DFT results

compound	space group	system	method	remark	result	measured
Ba2Sn3O8	C2/m	barium monovacancy	r2SCAN with HSE06 band edges	-	zero phonon line (electron capture at charge -1) 2.09 eV; relaxation energy (electron capture at charge -1) 1.09 eV; mean phonon energy (electron capture at charge -1) 54 meV; lower bound on the Huang Rhys factor (electron capture at charge -1) 20.4; classical barrier to nonradiative capture (electron capture at charge -1) 0.23 eV; emission peak if radiative (electron capture at charge -1) 1.00 eV	-
Ac6US12	R-3	-	r2SCAN+rVV10	-	mean Bader charge (Ac) 2.10 e; mean Bader charge (U) 2.23 e; mean Bader charge (S) -1.24 e	-
Mn6Ge2P	P-62m	neutral Mn-on-Ge antisite, 27-atom cell, from the pure elements	r2SCAN+rVV10	doubtful: it includes the strain energy of another functional's geometry	formation energy 2.45 eV	-
MnFe3PtPd	Pmm2	-	HSE	doubtful: it includes the strain energy of another functional's geometry	formation energy -0.15 eV/atom	-
TlYGeS4	P21/m	-	r2SCAN+rVV10 shifted to the HSE06 gap	-	refractive index at 589 nm (along b) 2.55; refractive index at 589 nm (at 34° from a) 2.56; refractive index at 589 nm (at 16° from c) 2.66	-
ZrAsSe	C2/m	-	r2SCAN+rVV10	-	shear modulus 73 GPa; Young's modulus 179 GPa	-
TlBiSeCl2	Cmcm	-	HSE	-	computed least direct gap 0.99 eV; computed band gap with spin-orbit coupling 0.00 eV	-
Sr2MgBiSb	Cmc21	oxygen incorporated on the bismuth sublattice	HSE	-	transition level above valence band (+1/0) 0.89 eV; transition level below conduction band (+1/0) 0.29 eV; transition level above valence band (0/-1) 1.17 eV; transition level below conduction band (0/-1) 0.00 eV	-
La2SnBi5	Cmmm	-	r2SCAN+rVV10	-	interband ε2 (0.5 eV) 103; interband ε2 (0.75 eV) 62; interband ε2 (1 eV) 45; interband ε2 (1.25 eV) 31; interband ε2 (1.5 eV) 28; interband ε2 (2 eV) 22	-
talc (Mg3Si4O10(OH)2)	P-1	hole transport	HSE06 with spin–orbit coupling	The holes are so heavy that they may hop rather than move in bands, which the calculation assumes	Seebeck coefficient at 600 K (doping 1e+18 per cm³) 833 μV/K; Seebeck coefficient at 600 K (doping 1e+19 per cm³) 635 μV/K; Seebeck coefficient at 600 K (doping 1e+20 per cm³) 437 μV/K; Seebeck coefficient at 600 K (doping 1e+21 per cm³) 241 μV/K	-
La6NiAg2	P21/c	-	r²SCAN	-	magnetisation 0.052 T; spin polarisation at Fermi level -5 %	-
SrB12H12	P31c	(10-10) face, terminated by H over half a layer of H, BH and BH, from the bulk band edges	HSE	-	surface electron affinity 1.43 eV	-
CsInBr3	R-3	germanium incorporated on the indium sublattice (site 1 of 2), 1 out of 6	DFT-LDA	doubtful: the moment doesn't fit the electron count, so bands are partly filled on this k-mesh	net spin moment of the cell 0.555 μB; largest spin moment on one atom 0.057 μB	-
C5H6IN3O2	P212121	-	r2SCAN+rVV10	-	mean Bader basin volume (C) 9.6 Å³; mean Bader basin volume (H) 4.5 Å³; mean Bader basin volume (O) 16.5 Å³; mean Bader basin volume (N) 12.4 Å³; mean Bader basin volume (I) 56.0 Å³	-
ordered MgGe0.5Si0.5N2	Pmn21	at a temperature of 300 K	r²SCAN	-	lattice thermal conductivity (a) 75 W/(m K); lattice thermal conductivity (b) 45 W/(m K); lattice thermal conductivity (c) 70 W/(m K)	-
diamond cubic Si	Fd-3m	arsenic at a substitutional site neighboring an interstitial nickel atom	HSE	As_Si–Ni_i(0) is lower with its parts further apart	binding energy (positive if they attract) (Fermi level at the conduction band's bottom) -0.08 eV; binding energy (positive if they attract) (between neutral defects) -0.08 eV	-
rhodochrosite (MnCO3)	R-3c	-	rVV10	-	spin moment of Mn 4.15 μB	ordered moment = 5 μB (calcite, for Mn)
cubic ZrP2O7	Pa-3	conduction-band electrons	r2SCAN with spin–orbit coupling	-	highest power factor over relaxation time (300 K) 11 ×10¹⁰ W/(m K² s); highest power factor over relaxation time (600 K) 20 ×10¹⁰ W/(m K² s); highest power factor over relaxation time (900 K) 21 ×10¹⁰ W/(m K² s)	-
MoReS4	P-6m2	keeping the MoReSe4 lattice	vdW-DF-cx	-	density of states within about 0.2 eV of the Fermi level 0.447 states/eV per atom	-
CaLa2Bi9	P4/mmm	-	r2SCAN+rVV10	-	field gradient Vzz (Ca) 0.08 ×10²¹ V/m²; field gradient's asymmetry (Ca) 0.00; quadrupole coupling size (Ca) 0.075 MHz; highest NQR line (Ca) 0.016 MHz	-
ordered W0.25Mo0.75B	Imm2	-	r²SCAN	-	elastic constant (C11) 586 GPa; elastic constant (C12) 211 GPa; elastic constant (C13) 204 GPa; elastic constant (C22) 586 GPa; elastic constant (C23) 210 GPa; elastic constant (C33) 586 GPa	-
Co2NiRh	I-4m2	-	r²SCAN	-	net magnetic moment 1.41 μB/atom	-
Pb2CrO4(TeO3)	P21/c	-	r²SCAN	-	volume 16.4 Å³/atom	-
La3YAl4S12	Pm	-	r²SCAN	-	formation energy -1.87 eV/atom	-